Computed values

[GGA-PBE] vacancy-ordered double perovskite Cs2SnCl6: unit-cell volume (36 atoms) = 1242 Å³, volume per atom = 34.51 Å³
[GGA-PBE] cubic MgTe (F-43m): cell volume V (Z = 4) = 274.9 Å³, volume per atom = 34.36 Å³